Computed values

Task: estimate the PBEsol+DMFT result for C15 TaCo2 in Fd-3m.
Answer: electronic heat capacity coefficient γ 19.539 mJ/(mol K²)